DFT results

* rhombohedral Fe₅Al₂ (R3̄m): r2SCAN D(E_F) 0.73 per eV per atom
* tetragonal MnSn₂ (I4/mcm): r2SCAN D(E_F) 0.36 per eV per atom